According to r2SCAN+D4, Ag2Bi4Se7 (space group P-3m1) has a total magnetic moment of 0.00 μB per formula unit.
At the r2SCAN+rVV10 level, Ca2CdSe3 (space group Cc, No. 9) shows a magnetic moment of 0.00 μB per formula unit.